Simulation summary

With r2SCAN, we obtain for strontium peroxide in C2/c, No. 15 a unit-cell volume of 181.2 Å³ and a number of atoms in the cell of 12. Calculations on NbZrBa2O6 in P-3, No. 147 with r2SCAN yield a unit-cell volume of 606.8 Å³ and a number of atoms in the cell of 40. Calculations on LiNa2Te3 in Cmcm, No. 63 with PBEsol yield a unit-cell volume of 701.3 Å³ and a number of formula units Z of 4. With r2SCAN+rVV10, we obtain for Tl5Te2I in I4/mcm, No. 140 a unit-cell volume (Z = 4) of 1106 Å³. Calculations on U4CeCN4 in R-3m, No. 166 with r2SCAN yield a unit-cell volume (hexagonal axes) of 457.5 Å³ and a number of formula units Z of 3. With r2SCAN, we obtain for GaSi3N5 in Pm, No. 6 a unit-cell volume (Z = 8) of 764.6 Å³. With r2SCAN, we obtain for FeNi12Ga3 in P4/mmm a unit-cell volume of 176.3 Å³ and a number of atoms in the cell of 16. With GAM, we obtain for rutile MgF2 in P42/mnm a unit-cell volume of 67.59 Å³, a number of atoms in the cell of 6 and a volume per atom of 11.26 Å³. Calculations on Sn2MgO5 in Cmcm, No. 63 with r2SCAN yield a unit-cell volume (32 atoms) of 415.4 Å³. With MACE-MPA-0 (machine-learned potential), we obtain for Hg4STe3 in P3m1, No. 156 a unit-cell volume of 276.5 Å³ and a number of formula units Z of 1. With r2SCAN, we obtain for AuRhHf in P4/nmm, No. 129 a unit-cell volume of 104.0 Å³ and a number of atoms in the cell of 6. Calculations on GaZn3Ni8Co4 in Pm-3m, No. 221 with r2SCAN yield a unit-cell volume (Z = 1) of 181.3 Å³.